DFT results

## Pbcn CaNb2O6(100) on F-43m BeTe(110)
r²SCAN+rVV10 results
work of separation: 0.35 J/m²
shortest distance across: 3.15 Å
interface dipole: -1.23 eV

## β-Li$_3$Sb(100) covered by cubic TiC(100)
r²SCAN+rVV10 results
remark: this method failed a lab check: work of separation
work of separation: 0.980 J/m²

## cubic PbTe(100) covered by cubic NaCl(100)
r²SCAN+rVV10 results
work of separation: 0.240 J/m²
shortest distance across: 3.35 Å
interface dipole: -0.279 eV

## B1 LiF(100) covered by rhombohedral InGaZnO$_4$(11-20)
r²SCAN+rVV10 results
work of separation: 0.534 J/m²
shortest distance across: 2.09 Å
interface dipole: 0.345 eV